When C4 Ge4 Si7 Zr1 (P3m1, No. 156) is calculated with rev-vdW-DF2, the cell volume V (Z = 1) is 243.2 Å³ and the volume per atom is 15.20 Å³. When Hg1 Li2 Se3 Sn1 Te1 (Cm, No. 8) is calculated with GGA-PBEsol, the cell volume V (Z = 2) is 432.7 Å³. When Cs4 O3 Pb1 (P2₁, No. 4) is calculated with r2SCAN+rVV10, the cell volume V is 912.6 Å³, the number of formula units Z is 4 and the volume per atom is 28.52 Å³. When Ge1 Si2 Ti6 (P6̄2m, No. 189) is calculated with HSE, the cell volume V is 141.0 Å³, the number of formula units Z is 1 and the volume per atom is 15.67 Å³. We ran r2SCAN+rVV10 on Sr6BiSb2I3 (C2/m) and found that its cell volume V is 950.6 Å³, its number of formula units Z is 2 and its volume per atom is 39.61 Å³. We ran GGA-PBEsol on Hf1 S4 Sn1 (Cmmm, No. 65) and found that its cell volume V is 269.9 Å³ and its number of atoms in the cell is 12. We ran r2SCAN+rVV10 on At6 Cs2 Pa1 (Fm3̄m, No. 225) and found that its cell volume V is 1795 Å³, its number of atoms in the cell is 36 and its volume per atom is 49.86 Å³. When NbMo (Cmmm) is calculated with revPBE, the cell volume V (Z = 2) is 68.20 Å³ and the volume per atom is 17.05 Å³.